DFT results

When magnesium scandium selenide in P-42m is calculated with PBEsol, the hole effective mass (harmonic mean over directions) is 1.643 mₑ, the Hill shear modulus is 8.81 GPa, the polycrystalline Young's modulus (Hill) is 23.80 GPa, the C11 is 33.47 GPa and the C12 is 24.58 GPa.
We ran r2SCAN on the ZrSc3O6(3 0 -1) surface in P21/m and found that its surface energy σ is 1.28 J m⁻².
When CdTlLiTe2 in C2/m is calculated with r2SCAN+rVV10, the thallium 6s occupation number per atom is 1.9, the occupied Tl 6s band center relative to the valence band maximum is -4.76 eV, the thallium 6p occupation number per atom is 1.1, the cadmium 4d occupation number per atom is 10, the occupied Cd 4d band center relative to the valence band maximum is -8.42 eV and the tellurium 5s occupation number per atom is 1.8.
We ran r2SCAN on the WLu2O6(1 0 -1) surface in P2/c (outermost layer 2 O, subsurface W) and found that its occupied surface-state energy relative to the VBM is 0.97 eV and its half the trace of the surface stress tensor (tensile positive) is -0.9 N/m.